Calculated properties

At the r²SCAN level, monoclinic Y2Co [C2/m] shows an antiferromagnetic-to-paramagnetic transition temperature of 433 K, a mean-field ordering temperature of 572 K and a θCW of 324 K.
According to r2SCAN+U, triclinic V4O5F7 [P1] has an antiferromagnetic-to-paramagnetic transition temperature of 34 K, a mean-field ordering temperature of 182 K, a θCW of 155 K, a width of the magnon spectrum of 197 meV and a fastest spin-wave speed of 5.1 km s⁻¹.
According to r²SCAN, monoclinic SrAg2RuF8 [P2/m] has an antiferromagnetic-to-paramagnetic transition temperature of 3.3 K, a mean-field ordering temperature of 6.1 K, a θCW of -1.9 K, a width of the magnon spectrum of 2.2 meV, a fastest spin-wave speed of 1.2 km s⁻¹ and a lowest magnon velocity of 0.20 km s⁻¹.
At the r2SCAN+U+rVV10 level, C4H12Co2N2O8P2 [P-1] shows an antiferromagnetic-to-paramagnetic transition temperature of 5.3 K, a mean-field ordering temperature of 19 K, a θCW of -23 K, a width of the magnon spectrum of 3.0 meV and a fastest spin-wave speed of 1.3 km s⁻¹.